DFT results

r2SCAN run on Sr2ScO4 (I4/mmm) finished: density = 4.49 g/cm3
r2SCAN run on CaRhGe2 (Immm, orthorhombic) finished: interband imaginary permittivity ε″ at 3 eV = 9.3, interband imaginary permittivity ε″ at 5 eV = 7.9
HSE06 run on ZrNi2Si2 (I4/mmm, tetragonal), (001) in-plane biaxial strain of -1.2% finished: calculated electronic band gap = 0.0 eV
r2SCAN+rVV10 shifted to the HSE06 gap run on C5H6F6O2 (P1, triclinic) finished: refractive index at 589 nm in a direction 42° from the b axis = 1.46, n(589 nm) at 47° from c = 1.48, real part of the refractive index for E ∥ a at 589 nm = 1.50